r²SCAN+rVV10 gives orthorhombic Ba2HoInSe5 (space group Cmc21) an In–Se nearest-neighbor distance of 2.52 Å, a Ho–Se nearest-neighbor distance of 2.73 Å and a Ba–Se nearest-neighbor distance of 3.26 Å.

r2SCAN gives monoclinic K(F2)2(HF2) (space group C2/m) a H–F nearest-neighbor distance of 1.14 Å, a shortest F–F bond length of 1.44 Å and a K–F nearest-neighbor distance of 2.60 Å.

r2SCAN gives Cd3SeF4 (space group Cc) a Cd–F nearest-neighbor distance of 2.21 Å and a Cd–Se nearest-neighbor distance of 2.61 Å.

r²SCAN+rVV10 gives Y2Br5 (space group P21/m) an Y–Br nearest-neighbor distance of 2.83 Å.